Computed values

* skutterudite CoAs3: r²SCAN constant-volume heat capacity at 50 K 14.8 J/(mol K), constant-volume heat capacity at 100 K 48.8 J/(mol K), constant-volume heat capacity at 200 K 80.8 J/(mol K), constant-volume heat capacity at 298 K 90.4 J/(mol K), constant-volume heat capacity at 600 K 97.2 J/(mol K), constant-volume heat capacity at 1000 K 98.8 J/(mol K)
* Cs2 F4 O1 Ti1 (Cmcm): r²SCAN phonon entropy at 50 K 56.0 J/(mol K), phonon entropy at 100 K 122.4 J/(mol K), phonon entropy at 200 K 216.8 J/(mol K), phonon entropy at 298 K 281.6 J/(mol K), phonon entropy at 600 K 409.6 J/(mol K), phonon entropy at 1000 K 508.8 J/(mol K)
* Hg3 O2 Tl4 (C2/m): r2SCAN+rVV10 distance to the convex hull 88 meV/atom, atomization energy per atom 2.29 eV atom⁻¹, N(E_F) 0.03 per eV per atom, unenhanced Sommerfeld coefficient γ 0.63 mJ/(mol K²), ρ 10.75 g/cc, formation enthalpy with spin-orbit coupling -0.310 eV atom⁻¹
* Al1 Ti1 (Fd-3m): PBEsol+DMFT Sommerfeld parameter γ 11.114 mJ/(mol K²)
* Ba2 H6 Pt1 (Cmce): r²SCAN constant-volume heat capacity at 50 K 50.4 J/(mol K), constant-volume heat capacity at 100 K 69.3 J/(mol K), constant-volume heat capacity at 200 K 92.7 J/(mol K), constant-volume heat capacity at 298 K 119.7 J/(mol K), constant-volume heat capacity at 600 K 172.8 J/(mol K), constant-volume heat capacity at 1000 K 199.8 J/(mol K)
* Hf1 Rh1 Y1 (Imma): r²SCAN distance to the convex hull 84 meV/atom, atomization energy per atom 5.90 eV atom⁻¹, N(E_F) 0.79 per eV per atom, unenhanced Sommerfeld coefficient γ 5.58 mJ/(mol K²), ρ 9.67 g/cc, formation enthalpy with spin-orbit coupling -0.593 eV atom⁻¹
* TiVMo4 (C2/m): r²SCAN distance to the convex hull 13 meV/atom, atomization energy per atom 5.44 eV atom⁻¹, N(E_F) 0.65 per eV per atom, unenhanced Sommerfeld coefficient γ 9.12 mJ/(mol K²), ρ 8.79 g/cc
* Al1 P1 S4 (I222): r2SCAN+rVV10 phonon entropy at 50 K 22.8 J/(mol K), phonon entropy at 100 K 55.8 J/(mol K), phonon entropy at 200 K 113.4 J/(mol K), phonon entropy at 298 K 158.4 J/(mol K), phonon entropy at 600 K 252.0 J/(mol K), phonon entropy at 1000 K 325.8 J/(mol K)